Compound, Space group, Method, Result
AgSi₄Zr₄, C2/m, DFT (r2SCAN), elastic constant (C11) 299 GPa; elastic constant (C12) 85.8 GPa; elastic constant (C13) 63.0 GPa; elastic constant (C22) 236 GPa; elastic constant (C23) 102 GPa; elastic constant (C33) 267 GPa
Ba₂CrCu₂F₁₂, P1̄, r2SCAN+U, elastic constant (C11) 99.3 GPa; elastic constant (C12) 53.0 GPa; elastic constant (C13) 49.4 GPa; elastic constant (C22) 116 GPa; elastic constant (C23) 49.2 GPa; elastic constant (C33) 88.2 GPa
Ag₂CuGa₈, Immm, DFT (r2SCAN), elastic constant (C44) 13.0 GPa; elastic constant (C55) 24.4 GPa; elastic constant (C66) 12.9 GPa
C₂₈H₂₂Cd₃O₂₀P₄, P1̄, r2SCAN+rVV10, elastic constant (C11) 34.5 GPa; elastic constant (C12) 16.9 GPa; elastic constant (C13) 13.6 GPa; elastic constant (C22) 43.2 GPa; elastic constant (C23) 30.8 GPa; elastic constant (C33) 129 GPa
HfO₆V₂, Cm, r2SCAN+U and HSE06, elastic constant (C46) 5.7 GPa
AlMoO₇V, Pnma, DFT (r2SCAN), elastic constant (C11) 167 GPa; elastic constant (C12) 49.4 GPa; elastic constant (C13) 75.0 GPa; elastic constant (C22) 198 GPa; elastic constant (C23) 54.2 GPa; elastic constant (C33) 97.4 GPa
P₂Se₆Zr, R3, r2SCAN+rVV10, elastic constant (C15) 2.6 GPa
Cu5O2(SeO3)2Cl2, P21/c, DFT (r2SCAN), elastic constant (C11) 63.9 GPa; elastic constant (C12) 29.0 GPa; elastic constant (C13) 36.1 GPa; elastic constant (C22) 37.8 GPa; elastic constant (C23) 25.7 GPa; elastic constant (C33) 92.6 GPa
CCuO₅Sr₂, I4/m, DFT (r2SCAN), elastic constant (C11) 193 GPa; elastic constant (C12) 73.8 GPa; elastic constant (C13) 49.7 GPa; elastic constant (C33) 146 GPa; elastic constant (C44) 27.6 GPa; elastic constant (C66) 56.8 GPa
Ga₅Ir₂, C2/c, DFT (r2SCAN), elastic constant (C11) 222 GPa; elastic constant (C12) 65.8 GPa; elastic constant (C13) 91.2 GPa; elastic constant (C22) 210 GPa; elastic constant (C23) 88.4 GPa; elastic constant (C33) 222 GPa
AsMgPd, P4/nmm, DFT (r2SCAN), elastic constant (C11) 120 GPa; elastic constant (C12) 57.8 GPa; elastic constant (C13) 77.7 GPa; elastic constant (C33) 166 GPa; elastic constant (C44) 28.4 GPa; elastic constant (C66) 29.0 GPa
MgH4C4O6, I222, DFT (r2SCAN), elastic constant (C44) 29.9 GPa; elastic constant (C55) 30.0 GPa; elastic constant (C66) 34.6 GPa
YSc7, Immm, DFT (r2SCAN), elastic constant (C44) 37.7 GPa; elastic constant (C55) 26.3 GPa; elastic constant (C66) 25.0 GPa
CoNbTe2, P21/c, r2SCAN+rVV10, elastic constant (C44) 21.6 GPa; elastic constant (C55) 33.0 GPa; elastic constant (C66) 8.6 GPa; elastic constant (C15) -11.8 GPa; elastic constant (C25) -11.4 GPa; elastic constant (C35) -31.5 GPa
Nb₂V₂W, Cmcm, DFT (r2SCAN), elastic constant (C44) 72.3 GPa; elastic constant (C55) 63.0 GPa; elastic constant (C66) 39.3 GPa
Fe₄HfTa, F4̄3m, DFT (r2SCAN), elastic constant (C11) 297 GPa; elastic constant (C12) 118 GPa; elastic constant (C44) 114 GPa
O₄Ti₂V, Fdd2, r2SCAN+U and HSE06, elastic constant (C44) 79.9 GPa; elastic constant (C55) 96.4 GPa; elastic constant (C66) 98.9 GPa
Cr₂F₈Mn, I4̄2m, r2SCAN+U, elastic constant (C11) 180 GPa; elastic constant (C12) 114 GPa; elastic constant (C13) 86.1 GPa; elastic constant (C33) 123 GPa; elastic constant (C44) 37.0 GPa; elastic constant (C66) 69.3 GPa
beta-rubidium oxalate, -, DFT (r2SCAN), elastic constant (C11) 71.4 GPa; elastic constant (C12) 27.8 GPa; elastic constant (C13) 16.1 GPa; elastic constant (C22) 60.1 GPa; elastic constant (C23) 16.3 GPa; elastic constant (C33) 46.8 GPa
AgAu₂Pd₆, C2/m, DFT (r2SCAN), elastic constant (C44) 72.5 GPa; elastic constant (C55) 38.0 GPa; elastic constant (C66) 73.7 GPa; elastic constant (C15) 19.5 GPa; elastic constant (C25) 1.3 GPa; elastic constant (C35) -21.3 GPa
pyrite-type nickel diselenide, Pa3̄, DFT (r2SCAN), elastic constant (C11) 152 GPa; elastic constant (C12) 39.3 GPa; elastic constant (C44) 54.4 GPa
CaFe₂O₁₂Se₄, P1, r2SCAN+U, elastic constant (C45) -3.4 GPa; elastic constant (C46) -1.6 GPa; elastic constant (C56) -6.5 GPa
AgLaSnSr, F4̄3m, DFT (r2SCAN), elastic constant (C11) 74.3 GPa; elastic constant (C12) 31.7 GPa; elastic constant (C44) 24.9 GPa
NS₅Zr₄, C2/m, DFT (r2SCAN), elastic constant (C11) 190 GPa; elastic constant (C12) 33.8 GPa; elastic constant (C13) 26.6 GPa; elastic constant (C22) 202 GPa; elastic constant (C23) 49.9 GPa; elastic constant (C33) 143 GPa